First-principles data

HfCo8Zn3 intermetallic [P3m1] by r2SCAN meta-GGA -> volume of the conventional unit cell (Z = 1) 149.8 Å³
Li3LaBi2 [P-3m1] by r2SCAN meta-GGA -> unit cell volume (6 atoms) 147.5 Å³
copper magnesium tin telluride Cu2MgSnTe4 [I-4] by r2SCAN+rVV10 -> volume of the conventional unit cell (Z = 2) 471.7 Å³, volume per atom 29.48 Å³
MnPt5 intermetallic [Amm2] by r2SCAN meta-GGA -> unit cell volume (Z = 2) 182.5 Å³
Rb2GeSb2 [Ibam] by DFT-LDA -> volume of the conventional unit cell 747.8 Å³, number of atoms in the cell 20
silver(I) cyanide (AgCN) [R3m] by r2SCAN+D4 -> volume of the unit cell (hexagonal axes) 154.3 Å³, number of formula units Z 3
Ti2Mo3 intermetallic [R-3m] by r2SCAN meta-GGA -> unit cell volume (hexagonal axes) 235.9 Å³, number of atoms in the cell 15
scandium palladium sulfide Sc2PdS [Cmcm] by r2SCAN meta-GGA -> volume of the unit cell 293.9 Å³, number of atoms in the cell 16
titanium tungsten oxide TiWO5 [C2] by r2SCAN+U -> volume of the conventional unit cell 313.3 Å³, number of formula units Z 4
zinc-blende scandium(III) nitride by DFT (PBEsol) -> unit cell volume (Z = 4) 113.5 Å³
CaW4Ru45Os6 intermetallic [P-6m2] by r2SCAN meta-GGA -> volume of the conventional unit cell 776.2 Å³, number of formula units Z 1
copper magnesium vanadium oxide CuMg4V3O12 [I-42d] by r2SCAN meta-GGA -> unit cell volume 883.2 Å³, number of atoms in the cell 80
thallium(I) tellurite (Tl2TeO3) [P-3] by r2SCAN meta-GGA -> conventional cell volume 258.5 Å³, number of formula units Z 2
Ba6As4BiSb [P31m] by r2SCAN meta-GGA -> cell volume V 470.8 Å³, number of atoms in the cell 12
Sn5STe4 [R-3m] by MACE-MPA-0 (machine-learned potential) -> unit cell volume (hexagonal axes) 931.8 Å³, number of formula units Z 3
magnesium zinc oxide MgZnO2 [P-4m2] by optB88-vdW -> conventional cell volume 49.00 Å³, number of atoms in the cell 4, volume per atom 12.25 Å³